RPBE gives the (111) surface of half-Heusler MnPtSn (F-43m) an E_ads(O) from RPBE of 0.925 eV.
RPBE gives Y2Ta3Si4(110) surface (P21/c) (slab: large) an E_ads(O) from RPBE of -2.501 eV.